Calculated properties

crystal	symmetry	theory	result
YNi4In6	I-42m	r²SCAN	volume of the unit cell (22 atoms) 418.2 Å³
Hf2Mo	Cmcm	r²SCAN	unit cell volume 236.9 Å³; number of formula units Z 4
TiInO3	R3c	SevenNet-0 (machine-learned potential)	unit-cell volume (hexagonal axes, 30 atoms) 358.1 Å³
ErInO3	P63cm	HSE06	conventional cell volume (30 atoms) 410.1 Å³
tetragonal Lu2ZnO2I4	P-4m2	r²SCAN	cell volume (9 atoms) 250.9 Å³; volume per atom 27.88 Å³
monoclinic GdC4	P21/c	r²SCAN	unit cell volume (20 atoms) 234.0 Å³
Na2ScMnO4	P2/m	r²SCAN	cell volume V 88.72 Å³; number of atoms in the cell 8
rhombohedral RaBa23Bi15O60(NO4)	R3m	PBEsol	unit cell volume (hexagonal axes, Z = 3) 5569 Å³